First-principles data

## monoclinic AlSc2N3 in C2/m
PET-OMat-S (machine-learned potential) results
volume of the conventional unit cell: 253.5 Å³
number of atoms in the cell: 24